r2SCAN+rVV10 run on PbTe(100) [Fm-3m]/GeO2(100) [P42/mnm] finished: work of separation = 0.43 J/m², shortest distance across = 2.75 Å, interface dipole = -0.79 eV
r2SCAN+rVV10 run on Sb(0001) [R-3m]/MgSe(100) [Fm-3m] (remark: this method failed a lab check: work of separation) finished: work of separation = 0.375 J/m²
r2SCAN+rVV10 run on P-6m2 WC(10-10) on Fd-3m MgSc2S4(100) (remark: this method failed a lab check: work of separation) finished: work of separation = 1.07 J/m²
r2SCAN+rVV10 run on Th(100) [Fm-3m]/LiF(100) [Fm-3m] (remark: this method failed a lab check: work of separation) finished: work of separation = 0.297 J/m²
r2SCAN+rVV10 run on Cd(0001)–corundum-type In2O3(0001) interface (remark: this method failed a lab check: a work of adhesion's change between two substrates) finished: work of separation = 1.11 J/m², work of adhesion (at most twice the metal's surface energy) = 0.919 J/m², contact angle = 0 degrees
r2SCAN+rVV10 run on SiC(110) [F-43m]/TeO2(101) [P41212] finished: work of separation = 1.73 J/m², shortest distance across = 1.67 Å, interface dipole = 0.83 eV
r2SCAN+rVV10 run on SnF4(001) [I4/mmm]/TbN(100) [Fm-3m] finished: work of separation = 0.820 J/m², shortest distance across = 2.36 Å, interface dipole = 3.25 eV
r2SCAN+rVV10 run on Zr2Ni(110) [I4/mcm]/Cu(111) [Fm-3m], lattice match 2 finished: work of separation = 3.70 J/m², shortest distance across = 2.76 Å, contact potential = -1.47 eV
r2SCAN+rVV10 run on P-4m2 AlGaAs2(112) [zincblende (110)] on Fm-3m Ba2MgWO6(110) finished: work of separation = 0.971 J/m², shortest distance across = 1.80 Å, interface dipole = 1.63 eV
r2SCAN+rVV10 run on Nb3S4(11-20) [P63/m]/Lu(10-10) [P63/mmc] finished: work of separation = 2.60 J/m², shortest distance across = 2.62 Å, contact potential = 1.03 eV
r2SCAN+rVV10 run on SiGe(110) [F-43m]/ErAuSn(110) [F-43m] finished: work of separation = 2.05 J/m², shortest distance across = 2.47 Å, interface dipole = 1.01 eV
r2SCAN+rVV10 run on Pnma NiGe(011) on I4/mmm BaO2(110) (remark: this method failed a lab check: work of separation) finished: work of separation = 1.34 J/m²
r2SCAN+rVV10 run on MgS(100) [Fm-3m]/Sr3P2O8(01-12) [R-3m] finished: work of separation = 0.831 J/m², shortest distance across = 2.07 Å, interface dipole = 1.69 eV
r2SCAN+rVV10 run on Nb3Te4(11-20) [P63/m]/MoO2(10-1) [P21/c] finished: work of separation = 0.871 J/m², shortest distance across = 1.88 Å, contact potential = -0.178 eV
r2SCAN+rVV10 run on Cu2ZnSnS4(100) [I-4]/Y2MoO6(100) [C2/c] finished: work of separation = 1.17 J/m², shortest distance across = 1.93 Å, interface dipole = 0.38 eV
r2SCAN+rVV10 run on Cr(110)–B2O3(01−11) interface (remark: this method failed a lab check: a work of adhesion's change between two substrates) finished: work of separation = 0.770 J/m², work of adhesion (at most twice the metal's surface energy) = 0.771 J/m², contact angle = 139 degrees
r2SCAN+rVV10 run on TiN(100) [Fm-3m]/Ga2O3(100) [C2/m] (remark: this method failed a lab check: work of separation) finished: work of separation = 2.24 J/m²
r2SCAN+rVV10 run on AgCoO2(0001) [P63/mmc]/Nb2O5(100) [C2/c] finished: work of separation = 1.05 J/m², shortest distance across = 2.11 Å, interface dipole = -0.76 eV
r2SCAN+rVV10 run on Cu(111)–HfC(001) interface finished: work of separation = 2.44 J/m², work of adhesion (at most twice the metal's surface energy) = 2.44 J/m², contact angle = 72 degrees, spacing = 2.15 Å
r2SCAN+rVV10 run on La(111)–ScB2(10−11) interface finished: work of separation = 2.37 J/m², work of adhesion (at most twice the metal's surface energy) = 1.70 J/m², contact angle = 0 degrees, spacing = 2.30 Å
r2SCAN+rVV10 run on KCl(110) [Fm-3m]/RuAl2(111) [Fddd] finished: work of separation = 0.47 J/m², shortest distance across = 2.39 Å, interface dipole = -2.07 eV
r2SCAN+rVV10 run on AgI(110) [F-43m]/InP(110) [F-43m] finished: work of separation = 0.645 J/m², shortest distance across = 2.38 Å, interface dipole = 0.388 eV
r2SCAN+rVV10 run on ScAlO3(001) [Pnma]/Cs2TeCl6(110) [Fm-3m] finished: work of separation = 0.404 J/m², shortest distance across = 2.55 Å, interface dipole = 0.848 eV
r2SCAN+rVV10 run on Fm-3m LaTe(100) on Fm-3m PmPo(100) finished: work of separation = 0.979 J/m², shortest distance across = 3.12 Å, contact potential = -0.482 eV